{"formula": "Ag3VSe3S", "sg": "#160", "case": "interstitial Se (Se_i)", "xc": "r2SCAN+rVV10 with HSE06 band edges", "transition level above valence band (0/-1) [eV]": 0.73}
{"formula": "Ag2ZnSnTe4", "sg": "I-4", "case": "Sm on Ag's site, site 2c at 0 0.5 0.25", "xc": "r2SCAN+rVV10 with HSE06 band edges", "remark": "further charges may be stable; 4f levels left out", "transition level above valence band (+2/0) [eV]": 0.56, "transition level below conduction band (+2/0) [eV]": 0.32}
{"formula": "SrP3", "sg": "C2/m", "case": "Si on P's site, site 4i at 0.42 0 0.13", "xc": "r2SCAN with HSE06 band edges", "transition level above valence band (0/-1) [eV]": 0.04, "transition level below conduction band (0/-1) [eV]": 0.93}
{"formula": "NaBH4", "sg": "#137", "case": "Ca replacing Na (Ca_Na)", "xc": "r2SCAN with HSE06 band edges", "transition level above valence band (+1/0) [eV]": 6.44, "transition level below conduction band (+1/0) [eV]": 1.18, "transition level above valence band (0/-1) [eV]": 7.18, "transition level below conduction band (0/-1) [eV]": 0.44}
{"formula": "amorphous Al3O3N", "case": "interstitial Na, mean over sites", "xc": "DFT-r2SCAN", "remark": "the same calculation in HSE06 failed its lab check in oxides; a learned potential made the glass", "transition level above valence band (+1/0) [eV]": 3.67}
{"formula": "monoclinic Na3ScF6", "case": "S replacing F (S_F), site 4e at 0.25 0.71 0.42", "xc": "DD-RSH-CAM", "remark": "further charges may be stable", "transition level above valence band (+3/+1) [eV]": 6.05, "transition level below conduction band (+3/+1) [eV]": 7.88, "transition level above valence band (+1/0) [eV]": 7.12, "transition level below conduction band (+1/0) [eV]": 6.81, "transition level above valence band (0/-1) [eV]": 8.36, "transition level below conduction band (0/-1) [eV]": 5.58}
{"formula": "alpha-Si3N4", "sg": "P31c", "case": "As on N's site, site 6c at 0.0 0.69 0.04", "xc": "r2SCAN with HSE06 band edges", "remark": "further charges may be stable", "transition level above valence band (0/-2) [eV]": 5.26, "transition level below conduction band (0/-2) [eV]": 0.87, "transition level above valence band (-2/-3) [eV]": 5.73, "transition level below conduction band (-2/-3) [eV]": 0.41, "transition level above valence band (-3/-4) [eV]": 5.81, "transition level below conduction band (-3/-4) [eV]": 0.33}
{"formula": "glassy Al2SiO5", "case": "Cr replacing Al (Cr_Al), mean over sites", "xc": "DFT-r2SCAN", "remark": "the same calculation in HSE06 failed its lab check; a learned potential made the glass", "transition level above valence band (+2/+1) [eV]": -0.12, "transition level above valence band (+1/0) [eV]": 1.17, "transition level above valence band (0/-1) [eV]": 3.18}
{"formula": "glassy HfO2", "case": "Zn in an interstitial position (Zn_i), mean over sites", "xc": "DFT-r2SCAN", "remark": "the same calculation in HSE06 failed its lab check; a learned potential made the glass", "transition level above valence band (+2/+1) [eV]": 3.53, "transition level above valence band (+1/0) [eV]": 2.54, "transition level above valence band (+2/0) [eV]": 3.03}
{"formula": "AgZn2AlSe4 (silver zinc aluminum selenide)", "sg": "#121", "case": "F replacing Se (F_Se)", "xc": "r2SCAN with HSE06 band edges", "transition level above valence band (+1/-1) [eV]": 1.86, "transition level below conduction band (+1/-1) [eV]": 0.35}
{"formula": "CuAu-ordered In0.5Ga0.5P", "case": "vacant P site (Va_P)", "xc": "DFT-HSE06", "transition level above valence band (+1/0) [eV]": 1.27, "transition level below conduction band (+1/0) [eV]": 0.49}
{"formula": "alpha-quartz SiO2", "case": "Au in an interstitial position (Au_i)", "xc": "DD-RSH-CAM", "remark": "further charges may be stable", "transition level above valence band (+3/+2) [eV]": 0.29, "transition level below conduction band (+3/+2) [eV]": 10.65, "transition level above valence band (+2/+1) [eV]": 2.49, "transition level below conduction band (+2/+1) [eV]": 8.46, "transition level above valence band (+1/-1) [eV]": 7.40, "transition level below conduction band (+1/-1) [eV]": 3.54}
{"formula": "LiScO2 (lithium scandium oxide)", "sg": "#141", "case": "Sc antisite on the Li site (Sc_Li)", "xc": "r2SCAN with HSE06 band edges", "remark": "further charges may be stable", "transition level above valence band (+2/+1) [eV]": 4.82, "transition level below conduction band (+2/+1) [eV]": 0.93, "transition level above valence band (+1/0) [eV]": 5.14, "transition level below conduction band (+1/0) [eV]": 0.62}
{"formula": "Cu3POSe3", "sg": "#8", "case": "F replacing Se (F_Se), site 2a at 1.0 0 0.36", "xc": "r2SCAN with HSE06 band edges", "transition level above valence band (+1/-1) [eV]": 0.40, "transition level below conduction band (+1/-1) [eV]": 0.87}
{"formula": "Ge(SeO3)2", "sg": "#14", "case": "vacant O site (Va_O), site 4e at 0.28 0.16 0.98", "xc": "r2SCAN with HSE06 band edges", "transition level above valence band (-1/-2) [eV]": 4.68, "transition level below conduction band (-1/-2) [eV]": 1.15}
{"formula": "wurtzite AlN", "sg": "#186", "case": "B–vacancy defect pair (B_Al–Va_Al)", "xc": "DFT-HSE06", "remark": "B_Al–v_Al(+3) can rearrange into a lower defect; the host may rearrange around B_Al–v_Al(+3); B_Al–v_Al can rearrange into a lower defect", "transition level above valence band (+3/+1) [eV]": 0.24, "transition level below conduction band (+3/+1) [eV]": 5.36}
{"formula": "InVO4 (indium vanadium oxide)", "sg": "#63", "case": "interstitial In (In_i)", "xc": "DFT-HSE06", "transition level above valence band (+3/+2) [eV]": 2.20, "transition level below conduction band (+3/+2) [eV]": 2.51, "transition level above valence band (+2/-1) [eV]": 3.39, "transition level below conduction band (+2/-1) [eV]": 1.32}
{"formula": "Ca2TiSnSi2O10", "sg": "#2", "case": "vacant Ca site (Va_Ca)", "xc": "r2SCAN with HSE06 band edges", "transition level above valence band (-1/-2) [eV]": 1.83, "transition level below conduction band (-1/-2) [eV]": 3.21}
{"formula": "Ba2BiInS5", "sg": "Cmc21", "case": "F on S's site, site 4a at 0 0.5 0.91", "xc": "r2SCAN+rVV10 with HSE06 band edges", "transition level above valence band (+1/-1) [eV]": 1.80, "transition level below conduction band (+1/-1) [eV]": 0.47}
{"formula": "Sr2Ge2Se5", "sg": "#14", "case": "vacant Ge site (Va_Ge), site 4e at 0.49 0.02 0.69", "xc": "DFT-HSE06", "remark": "further charges may be stable", "transition level above valence band (+2/0) [eV]": 0.99, "transition level below conduction band (+2/0) [eV]": 1.16, "transition level above valence band (0/-1) [eV]": 1.49, "transition level below conduction band (0/-1) [eV]": 0.65, "transition level above valence band (-1/-2) [eV]": 1.52, "transition level below conduction band (-1/-2) [eV]": 0.63}
{"formula": "LaBi3Te6 (lanthanum bismuth telluride)", "sg": "#11", "case": "Te antisite on the Bi site (Te_Bi), site 2e at 0.96 0.25 0.7", "xc": "r2SCAN+rVV10 with HSE06 band edges", "transition level above valence band (+1/0) [eV]": 0.58, "transition level below conduction band (+1/0) [eV]": 0.54, "transition level above valence band (0/-1) [eV]": 0.61, "transition level below conduction band (0/-1) [eV]": 0.51}
{"formula": "BaSc2Si3O10", "sg": "#11", "case": "vacant O site (Va_O), site 4f at 0.46 0.14 0.17", "xc": "DFT-HSE06", "remark": "further charges may be stable", "transition level above valence band (+2/0) [eV]": 3.79, "transition level below conduction band (+2/0) [eV]": 3.05}
{"formula": "Al2MoO6 (aluminum molybdenum oxide)", "sg": "#136", "case": "vacant Al site (Va_Al)", "xc": "r2SCAN with HSE06 band edges", "transition level above valence band (+1/-2) [eV]": 0.68, "transition level below conduction band (+1/-2) [eV]": 1.53, "transition level above valence band (-2/-3) [eV]": 0.73, "transition level below conduction band (-2/-3) [eV]": 1.48}
{"formula": "Ca2ZnN2 (calcium zinc nitride)", "sg": "#139", "case": "interstitial N (N_i)", "xc": "DFT-HSE06", "transition level above valence band (+1/0) [eV]": 0.50, "transition level below conduction band (+1/0) [eV]": 1.15, "transition level above valence band (0/-1) [eV]": 1.11, "transition level below conduction band (0/-1) [eV]": 0.53}
{"formula": "Ba3(AsO4)2", "sg": "#166", "case": "N replacing O (N_O), site 18h at 0.16 0.84 0.57", "xc": "DFT-HSE06", "transition level above valence band (+1/0) [eV]": 1.35, "transition level below conduction band (+1/0) [eV]": 4.93, "transition level above valence band (0/-1) [eV]": 2.78, "transition level below conduction band (0/-1) [eV]": 3.50}
{"formula": "ordered Hf0.5Zr0.5O2", "sg": "#7", "case": "La–Si defect pair (La_Hf–Si_Hf), an ordered alloy", "xc": "DFT-HSE06", "remark": "the host may rearrange around La_Hf–Si_Hf(+1)", "transition level above valence band (+1/0) [eV]": 0.60, "transition level below conduction band (+1/0) [eV]": 4.98}
{"formula": "Bi2MgO4 (bismuth magnesium oxide)", "sg": "#12", "case": "vacant O site (Va_O), site 4i at 0.38 0 0.55", "xc": "DD-RSH-CAM", "remark": "further charges may be stable", "transition level above valence band (+2/0) [eV]": 3.10, "transition level below conduction band (+2/0) [eV]": 0.96}
{"formula": "Ti2Ni2GaSb (titanium nickel gallium antimonide)", "sg": "#122", "case": "vacant Ni site (Va_Ni)", "xc": "r2SCAN with HSE06 band edges", "transition level above valence band (+2/+1) [eV]": 0.07, "transition level below conduction band (+2/+1) [eV]": 0.65, "transition level above valence band (+1/0) [eV]": 0.21, "transition level below conduction band (+1/0) [eV]": 0.50}
{"formula": "sapphire (Al2O3)", "case": "N–vacancy defect pair (N_O–Va_Al)", "xc": "PBE0", "remark": "N_O–v_Al(+1) can rearrange into a lower defect; N_O–v_Al can rearrange into a lower defect", "transition level above valence band (+1/0) [eV]": 2.67}
{"formula": "hexagonal WSi2", "case": "Sb replacing Si (Sb_Si)", "xc": "r2SCAN with HSE06 band edges", "remark": "further charges may be stable", "transition level above valence band (+1/0) [eV]": 0.44, "transition level below conduction band (+1/0) [eV]": 0.00}
{"formula": "BaCu2GeS4", "sg": "#152", "case": "Cu antisite on the Ba site (Cu_Ba)", "xc": "DD-RSH-CAM", "transition level above valence band (0/-1) [eV]": 0.91, "transition level below conduction band (0/-1) [eV]": 2.16}
{"formula": "Ba2ZrTiO6 (barium zirconium titanium oxide)", "sg": "#225", "case": "vacant O site (Va_O)", "xc": "DD-RSH-CAM", "remark": "further charges may be stable", "transition level above valence band (+2/+1) [eV]": 4.17, "transition level below conduction band (+2/+1) [eV]": 0.71, "transition level above valence band (+1/0) [eV]": 4.45, "transition level below conduction band (+1/0) [eV]": 0.44}